wurtzite InN (P63mc)
functional: vdW-DF-C09
unit cell volume (Z = 2): 63.96 Å³

MnCuAl₂ intermetallic (P4/mmm)
functional: r2SCAN
unit cell volume: 53.32 Å³
number of atoms in the cell: 4
volume per atom: 13.33 Å³

Be9Sb2SiTe8 (P-4m2)
functional: r²SCAN+rVV10
unit cell volume (80 atoms): 1824 Å³
volume per atom: 22.80 Å³

TiP₂O₆F₂ (P-3)
functional: r²SCAN+D3(BJ)
unit cell volume: 141.2 Å³
number of formula units Z: 1